At the r2SCAN + SOC level, conduction-band electrons in PtGe2Te2Se2 [C2/m, No. 12] (remark: The undoped crystal's own electrons and holes change the coefficient by 10 μV/K or more up to 10¹⁸ per cm³ at 300 K, up to 10¹⁹ at 600 K and up to 10²⁰ at 900 K, and the second set's often at heavier doping and lower temperature too. Those values hang on the gap, and on giving electrons and holes the same relaxation time. r2SCAN usually makes a gap too narrow. HSE06 gives these bands a gap of 0.40 eV) shows a Seebeck coefficient at 600 K (doping 1e+18 per cm³) of -62 μV/K, a Seebeck coefficient at 600 K (doping 1e+19 per cm³) of -177 μV/K, a Seebeck coefficient at 600 K (doping 1e+20 per cm³) of -189 μV/K and a Seebeck coefficient at 600 K (doping 1e+21 per cm³) of -87 μV/K.
According to r2SCAN + SOC, conduction-band electrons in Ag2HgSnSe2S2 [C2, No. 5] (remark: The undoped crystal's own electrons and holes change the coefficient by 10 μV/K or more up to 10¹⁸ per cm³ at 600 K and up to 10¹⁹ at 900 K, and the second set's often at heavier doping and lower temperature too. Those values hang on the gap, and on giving electrons and holes the same relaxation time. r2SCAN usually makes a gap too narrow. HSE06 gives these bands a gap of 0.74 eV) has a Seebeck coefficient at 600 K (doping 1e+18 per cm³) of -150 μV/K, a Seebeck coefficient at 600 K (doping 1e+19 per cm³) of -117 μV/K and a Seebeck coefficient at 600 K (doping 1e+20 per cm³) of -48 μV/K.
At the r2SCAN + SOC level, holes in CoSb3 [Im-3] (remark: The undoped crystal's own electrons and holes change the coefficient by 10 μV/K or more up to 10¹⁸ per cm³ at 600 K and up to 10¹⁹ at 900 K, and the second set's often at heavier doping and lower temperature too. Those values hang on the gap, and on giving electrons and holes the same relaxation time. HSE06 gives these bands a gap of 0.65 eV) shows a Seebeck coefficient at 600 K (doping 1e+18 per cm³) of 277 μV/K, a Seebeck coefficient at 600 K (doping 1e+19 per cm³) of 176 μV/K, a Seebeck coefficient at 600 K (doping 1e+20 per cm³) of 141 μV/K and a Seebeck coefficient at 600 K (doping 1e+21 per cm³) of 94 μV/K.
At the HSE06 + SOC level, p-type carriers in CdSbP [C2, No. 5] shows a Seebeck coefficient at 600 K (doping 1e+18 per cm³) of 548 μV/K, a Seebeck coefficient at 600 K (doping 1e+19 per cm³) of 353 μV/K, a Seebeck coefficient at 600 K (doping 1e+20 per cm³) of 175 μV/K and a Seebeck coefficient at 600 K (doping 1e+21 per cm³) of 60 μV/K.
According to r2SCAN + SOC, p-type carriers in MgHg2Te3 [Cc, No. 9] (remark: The undoped crystal's own electrons and holes change the coefficient by 10 μV/K or more up to 10¹⁸ per cm³ at 600 K and up to 10¹⁹ at 900 K, and the second set's often at heavier doping and lower temperature too. Those values, of which some even have their sign reversed, hang on the gap, and on giving electrons and holes the same relaxation time. r2SCAN usually makes a gap too narrow. HSE06 gives these bands a gap of 0.77 eV) has a Seebeck coefficient at 600 K (doping 1e+18 per cm³) of 483 μV/K, a Seebeck coefficient at 600 K (doping 1e+19 per cm³) of 368 μV/K, a Seebeck coefficient at 600 K (doping 1e+20 per cm³) of 184 μV/K and a Seebeck coefficient at 600 K (doping 1e+21 per cm³) of 59 μV/K.
At the r2SCAN + SOC level, conduction-band electrons in NaZnAs [P4/nmm, No. 129] (remark: The undoped crystal's own electrons and holes change the coefficient by 10 μV/K or more up to 10¹⁸ per cm³ at 900 K, and the second set's often at heavier doping and lower temperature too. Those values hang on the gap, and on giving electrons and holes the same relaxation time. r2SCAN usually makes a gap too narrow) shows a Seebeck coefficient at 600 K (doping 1e+18 per cm³) of -503 μV/K, a Seebeck coefficient at 600 K (doping 1e+19 per cm³) of -307 μV/K and a Seebeck coefficient at 600 K (doping 1e+20 per cm³) of -127 μV/K.
According to HSE06 + SOC, p-type carriers in TeSe2 [R-3m, No. 166] has a Seebeck coefficient at 600 K (doping 1e+18 per cm³) of -49 μV/K, a Seebeck coefficient at 600 K (doping 1e+19 per cm³) of 357 μV/K, a Seebeck coefficient at 600 K (doping 1e+20 per cm³) of 297 μV/K and a Seebeck coefficient at 600 K (doping 1e+21 per cm³) of 128 μV/K.
According to r2SCAN + SOC, electrons in CeHf7O16 [P1] (remark: The undoped crystal's own electrons and holes change the coefficient by 10 μV/K or more up to 10¹⁸ per cm³ at 900 K, and the second set's often at heavier doping and lower temperature too. Those values hang on the gap, and on giving electrons and holes the same relaxation time. r2SCAN usually makes a gap too narrow. HSE06 gives these bands a gap of 3.56 eV; The electrons are so heavy that they may hop rather than move in bands, which the calculation assumes) has a Seebeck coefficient at 600 K (doping 1e+18 per cm³) of -809 μV/K, a Seebeck coefficient at 600 K (doping 1e+19 per cm³) of -611 μV/K, a Seebeck coefficient at 600 K (doping 1e+20 per cm³) of -412 μV/K and a Seebeck coefficient at 600 K (doping 1e+21 per cm³) of -213 μV/K.
According to HSE06 + SOC, p-type carriers in Cs4CdSb2Cl12 [R-3m, No. 166] has a Seebeck coefficient at 600 K (doping 1e+18 per cm³) of 694 μV/K, a Seebeck coefficient at 600 K (doping 1e+19 per cm³) of 496 μV/K, a Seebeck coefficient at 600 K (doping 1e+20 per cm³) of 297 μV/K and a Seebeck coefficient at 600 K (doping 1e+21 per cm³) of 95 μV/K.
According to HSE06 + SOC, conduction-band electrons in CsCa(CO3)F [P-62m, No. 189] has a Seebeck coefficient at 600 K (doping 1e+18 per cm³) of -507 μV/K, a Seebeck coefficient at 600 K (doping 1e+19 per cm³) of -311 μV/K and a Seebeck coefficient at 600 K (doping 1e+20 per cm³) of -134 μV/K.
At the r2SCAN + SOC level, p-type carriers in Zn2PN3 [Cmc21, No. 36] shows a Seebeck coefficient at 600 K (doping 1e+18 per cm³) of 701 μV/K, a Seebeck coefficient at 600 K (doping 1e+19 per cm³) of 504 μV/K, a Seebeck coefficient at 600 K (doping 1e+20 per cm³) of 313 μV/K and a Seebeck coefficient at 600 K (doping 1e+21 per cm³) of 160 μV/K.
According to HSE06 + SOC, p-type carriers in B1 BaS has a Seebeck coefficient at 600 K (doping 1e+18 per cm³) of 754 μV/K, a Seebeck coefficient at 600 K (doping 1e+19 per cm³) of 556 μV/K, a Seebeck coefficient at 600 K (doping 1e+20 per cm³) of 363 μV/K and a Seebeck coefficient at 600 K (doping 1e+21 per cm³) of 193 μV/K.
At the HSE06 + SOC level, conduction-band electrons in Bi2ZnF8 [C2/m, No. 12] shows a Seebeck coefficient at 600 K (doping 1e+18 per cm³) of -731 μV/K, a Seebeck coefficient at 600 K (doping 1e+19 per cm³) of -532 μV/K, a Seebeck coefficient at 600 K (doping 1e+20 per cm³) of -335 μV/K and a Seebeck coefficient at 600 K (doping 1e+21 per cm³) of -144 μV/K.
At the HSE06 + SOC level, holes in Ca3P2 [C2/m] shows a Seebeck coefficient at 600 K (doping 1e+18 per cm³) of 674 μV/K, a Seebeck coefficient at 600 K (doping 1e+19 per cm³) of 476 μV/K, a Seebeck coefficient at 600 K (doping 1e+20 per cm³) of 279 μV/K and a Seebeck coefficient at 600 K (doping 1e+21 per cm³) of 94 μV/K.
According to r2SCAN + SOC, p-type carriers in tarbuttite (Zn2(PO4)(OH)) has a Seebeck coefficient at 600 K (doping 1e+18 per cm³) of 787 μV/K, a Seebeck coefficient at 600 K (doping 1e+19 per cm³) of 588 μV/K, a Seebeck coefficient at 600 K (doping 1e+20 per cm³) of 390 μV/K and a Seebeck coefficient at 600 K (doping 1e+21 per cm³) of 192 μV/K.
At the r2SCAN + SOC level, p-type carriers in MgZrN2 [R-3m, No. 166] shows a Seebeck coefficient at 600 K (doping 1e+18 per cm³) of 721 μV/K, a Seebeck coefficient at 600 K (doping 1e+19 per cm³) of 523 μV/K, a Seebeck coefficient at 600 K (doping 1e+20 per cm³) of 326 μV/K and a Seebeck coefficient at 600 K (doping 1e+21 per cm³) of 142 μV/K.